Computed values

spinel Cr$_{2}$ZnSe$_{4}$
functional: vdW-DF2
Cr spin moment: 2.88 μ_B
experiment: ordered moment = 3 μB (for Cr, 4.2 K)

spinel cadmium selenochromite
functional: BLYP
Cr spin moment: 2.90 μ_B

Cr2SiO4 (space group Fddd)
functional: HSE06
Cr spin moment: 3.01 μ_B